| crystal | space group | theory | result |
|---|---|---|---|
| CsCl | Pm-3m | LDA | cell volume V 62.81 Å³; number of atoms in the cell 2; volume per atom 31.41 Å³ |
| ordered Mg₀.₃₇₅Cd₀.₆₂₅O | Pm | GGA-PBE | volume of the unit cell (16 atoms) 240.2 Å³ |
| Rb6V3Br14 | P3 | r2SCAN+U+rVV10 | unit-cell volume 808.4 Å³; number of atoms in the cell 23 |
| Sr2ZrHfO6 | P4/mcc | GGA-PBE | volume of the conventional unit cell (20 atoms) 281.1 Å³ |
| Ta₆CoSn₂ | P6̄2m | r²SCAN | cell volume V (9 atoms) 161.5 Å³ |
| CsGeI₃ | R3m | LDA | unit-cell volume (hexagonal axes, 15 atoms) 575.1 Å³ |
| rock-salt ZrN | Fm-3m | PW91 | cell volume V 96.99 Å³; number of formula units Z 4 |
| Na₂LaYSe₄ | P2/m | SevenNet-0 (machine-learned potential) | cell volume (Z = 1) 220.9 Å³; volume per atom 27.61 Å³ |
| Sr₅Ru₃H₁₆ | R3m | r²SCAN | conventional cell volume (hexagonal axes, Z = 9) 2592 Å³ |
| RuIr3O8 | Cmmm | PET-OMat-S (machine-learned potential) | volume of the unit cell (Z = 2) 261.1 Å³ |
| InGaO₃ | R3̄ | PET-OMAD-S (machine-learned potential) | unit cell volume (hexagonal axes) 335.8 Å³; number of atoms in the cell 30 |
| PbSc₁₆Ge₁₅O₅₆ | R3̄m | r²SCAN | unit-cell volume (hexagonal axes) 2701 Å³; number of atoms in the cell 264; volume per atom 10.23 Å³ |
| Cs₃Mg₂F₇ | I4/mmm | r²SCAN | unit cell volume 404.9 Å³; number of atoms in the cell 24 |
| Co₃OF₄ | Imm2 | r2SCAN+U | volume of the conventional unit cell 181.0 Å³; number of formula units Z 2 |
| CoCr5S8 | P-1 | r²SCAN | unit cell volume (Z = 1) 227.4 Å³; volume per atom 16.24 Å³ |
| SrCaYAgSe₄ | P2/m | HSE | unit cell volume (8 atoms) 210.7 Å³ |
| Sr₂TeBrCl | P3m1 | r2SCAN+D3(BJ) | unit-cell volume 167.2 Å³; number of formula units Z 1 |
| YScTiO₅ | Pbam | r²SCAN | cell volume V 385.0 Å³; number of atoms in the cell 32; volume per atom 12.03 Å³ |
| Sc₂SSe₂ | Immm | r²SCAN | volume of the conventional unit cell (Z = 2) 232.8 Å³ |
| TiV₅Sb₂ | P4̄m2 | r2SCAN+SOC | volume of the unit cell (Z = 1) 121.6 Å³; volume per atom 15.20 Å³ |
| GeSc2Se4 | I-4m2 | GGA-PBE | unit cell volume (Z = 2) 332.2 Å³ |
| ordered Mg₀.₂Hg₀.₈Se | I4̄ | HSE | unit cell volume (20 atoms) 576.4 Å³ |
| MnFeGe | Pmmn | r²SCAN | unit cell volume (Z = 2) 82.68 Å³ |
| AgAu₅Ga₂Bi₂ | P3m1 | PET-OMat-S (machine-learned potential) | cell volume 234.8 Å³; number of formula units Z 1; volume per atom 23.48 Å³ |
| HfTiO | P2/m | MACE-MPA-0 (machine-learned potential) | conventional cell volume 82.75 Å³; number of atoms in the cell 6 |
| ZrSiC₂ | P3m1 | PET-OMat-S (machine-learned potential) | cell volume V 54.31 Å³; number of formula units Z 1; volume per atom 13.58 Å³ |
| W2VSi2 | P4/mbm | MS-PBEl | conventional cell volume 138.9 Å³; number of atoms in the cell 10 |
| RePd₅Ge | P4/mmm | PET-OMat-S (machine-learned potential) | unit cell volume (Z = 1) 110.4 Å³; volume per atom 15.77 Å³ |
| Sc₄Ge₇Cl | Cmcm | GGA-PBEsol | unit cell volume 862.1 Å³; number of formula units Z 4 |
| Be₂CdSe₂Te | Cmc2₁ | PET-MAD-S 1.6 (machine-learned potential) | unit cell volume (Z = 4) 529.4 Å³ |
| Cr₃Pt₅ | Cmmm | r²SCAN | unit cell volume (Z = 2) 233.4 Å³; volume per atom 14.59 Å³ |
| ScSbSe₃ | P2₁/m | r2SCAN+D4 | cell volume (Z = 2) 265.0 Å³ |